Simulation summary

Q: What does r2SCAN+rVV10 give for Ni3Al (Fm-3m)?
A: The volume of the unit cell is 174.5 Å³, the number of atoms in the cell is 16 and the volume per atom is 10.91 Å³.

Q: What does vdW-DF2 give for Ti2NbHfSi4 (Pmmm)?
A: The unit cell volume (8 atoms) is 135.5 Å³.

Task: estimate the optB88-vdW result for orthorhombic FHS (P2_12_12_1) (remark: doubtful: it relaxed to a cell whose proportions differ from the given one's by over 8%).
Answer: cell volume 141.6 Å³ and number of atoms in the cell 12

Task: estimate the PET-OMAD-S+D3(BJ) (machine-learned potential) result for monoclinic S3Se5Sn4 (Pm).
Answer: volume of the conventional unit cell 271.1 Å³ and number of formula units Z 1

Task: estimate the rSCAN result for zincblende gallium phosphide.
Answer: unit-cell volume 164.3 Å³ and number of formula units Z 4

Task: estimate the DFT-PBE result for monoclinic Co2Fe2Mn (C2/m).
Answer: volume of the unit cell 116.7 Å³, number of atoms in the cell 10 and volume per atom 11.67 Å³

Task: estimate the r2SCAN+rVV10 result for monoclinic Cu2InS4Sb (Cm).
Answer: unit-cell volume 672.3 Å³ and number of formula units Z 4

Task: estimate the DFT-r2SCAN result for tetragonal Ba2N5PW (P4/nmm).
Answer: unit cell volume 272.7 Å³ and number of formula units Z 2

Q: What does DFT-r2SCAN give for cubic barium fluoride?
A: The volume of the conventional unit cell is 237.7 Å³ and the number of atoms in the cell is 12.

Task: estimate the r2SCAN+rVV10 result for trigonal HgNb2Te4 (P3m1).
Answer: cell volume V 204.1 Å³ and number of formula units Z 1

Task: estimate the PBE0 result for rhombohedral Au3RbSi (R3m).
Answer: unit cell volume (hexagonal axes) 354.5 Å³ and number of atoms in the cell 15

Task: estimate the DFT-PBEsol result for tetragonal zirconium titanate (ZrTiO4) (P-42_1m).
Answer: unit cell volume 137.6 Å³ and number of atoms in the cell 12

Q: What does DFT-PBEsol give for zincblende cadmium selenide (F-43m)?
A: The unit cell volume (Z = 4) is 225.0 Å³.

Q: What does DFT-PBEsol give for ZrNb3O8 (Pmmm)?
A: The unit cell volume (12 atoms) is 143.6 Å³.

Q: What does DFT-PBE give for cubic technetium (Tc) (Fm-3m)?
A: The cell volume is 57.50 Å³, the number of atoms in the cell is 4 and the volume per atom is 14.37 Å³.

Q: What does DFT-r2SCAN give for hexagonal Co3GeU2 (P6_3/mmc)?
A: The cell volume (Z = 2) is 174.6 Å³.

Task: estimate the DFT-r2SCAN result for NaTlOsF6 (P312).
Answer: volume of the conventional unit cell (Z = 1) 164.6 Å³

Q: What does optB86b-vdW give for hexagonal BaSnTe (P-6m2)?
A: The volume of the unit cell is 104.9 Å³ and the number of atoms in the cell is 3.

Q: What does r2SCAN+U give for Cu7V6O19 (P-1)?
A: The volume of the conventional unit cell (32 atoms) is 342.7 Å³.

Q: What does DFT-r2SCAN give for orthorhombic AsCoIn (Pmn2_1)?
A: The conventional cell volume is 113.9 Å³ and the number of atoms in the cell is 6.

Task: estimate the r2SCAN+D4 result for monoclinic aluminum iodide (AlI3) (P2_1/c).
Answer: cell volume V 680.8 Å³, number of formula units Z 4 and volume per atom 42.55 Å³

Task: estimate the DFT-PBEsol result for Fe3Cu3C2 (R32).
Answer: volume of the unit cell (hexagonal axes) 240.1 Å³, number of atoms in the cell 24 and volume per atom 10.01 Å³

Task: estimate the RPBE result for cubic GeNiSi (F-43m).
Answer: unit cell volume (Z = 4) 179.9 Å³

Q: What does r2SCAN+rVV10 give for trigonal GaHfSe3 (P-3m1)?
A: The unit-cell volume is 249.0 Å³ and the number of atoms in the cell is 10.